r2SCAN run on MoZn4 (space group Im-3m) finished: cell volume V (10 atoms) = 207.2 Å³
MACE-MPA-0+D3(BJ) (machine-learned potential) run on WMoS4 (space group R3m) finished: conventional cell volume (hexagonal axes, 18 atoms) = 316.5 Å³
r2SCAN run on tetragonal Al3CuNi12 (space group P4/mmm, No. 123) finished: unit cell volume (Z = 1) = 174.4 Å³, volume per atom = 10.90 Å³
r2SCAN+rVV10 run on orthorhombic AlAsTe (space group Pnma, No. 62) finished: volume of the unit cell = 337.1 Å³, number of atoms in the cell = 12
r2SCAN run on tetragonal CuMgBa (space group P4/nmm, No. 129) finished: cell volume V = 182.0 Å³, number of formula units Z = 2
mBEEF run on orthorhombic Hf2ZrS (space group Cmcm, No. 63) finished: cell volume (Z = 4) = 296.6 Å³, volume per atom = 18.54 Å³
r2SCAN+U run on orthorhombic MoNi2O6 (space group Pbcn, No. 60) finished: cell volume V (36 atoms) = 381.6 Å³
r2SCANh run on triclinic Mg2Li4GeSi3Te4Se8 (space group P1, No. 1) finished: unit cell volume = 584.3 Å³, number of formula units Z = 1
r2SCAN run on monoclinic SiTeS (space group C2/m, No. 12) finished: cell volume V = 394.0 Å³, number of atoms in the cell = 12
HSE06 run on orthorhombic Al4CS4 (space group Cmc2_1, No. 36) finished: unit cell volume (Z = 4) = 710.1 Å³
PBE run on monoclinic NbTaSc2O8 (space group P2, No. 3) finished: unit cell volume = 143.3 Å³, number of formula units Z = 1, volume per atom = 11.94 Å³
r2SCAN run on hexagonal Nb3TaN4 (space group P-6, No. 174) finished: cell volume = 274.3 Å³, number of atoms in the cell = 24
r2SCAN run on monoclinic Zn28Ir28B (space group C2/m, No. 12) finished: unit cell volume (Z = 2) = 1577 Å³
PBEsol run on tetragonal zinc silicate (space group I-42m, No. 121) finished: volume of the conventional unit cell (Z = 2) = 171.7 Å³, volume per atom = 12.26 Å³
LDA run on Ge6SiC (space group P3m1) finished: volume of the unit cell = 150.8 Å³, number of formula units Z = 1
B3LYP run on tetragonal rutile tin dioxide finished: volume of the unit cell = 74.16 Å³, number of formula units Z = 2